DFT results

formula  space group  functional  mean LO phonon frequency ωLO [meV]
Cs₂KCo(CN)₆  P2₁/c  DFT (r2SCAN)  15
ZrIrBi  F-43m  DFT (r2SCAN)  24
ordered Ba₁.₅Sr₀.₅Si  Pmc2₁  DFT (r2SCAN)  22
Ca3Se2S  P-3m1  r2SCAN+rVV10 and r2SCAN  37
PbSe  Cmcm  r2SCAN+rVV10 and r2SCAN  16
Mo3Te2Se4  P-6m2  r2SCAN+rVV10 and r2SCAN  32
BaPr₂Ti₃O₁₀  Cmcm  DFT (r2SCAN)  59
ordered Mg₀.₈Cd₀.₂Se  P3m1  r2SCAN+rVV10 and r2SCAN  37
Ca₄P₆N₁₂S  I-43m  DFT (r2SCAN)  61
Sr₂TeF₂  I4/mmm  DFT (r2SCAN)  28
tetragonal TmAgTe₂  -  r2SCAN+rVV10 and r2SCAN  18
rock-salt MgSe  Fm-3m  DFT (r2SCAN)  39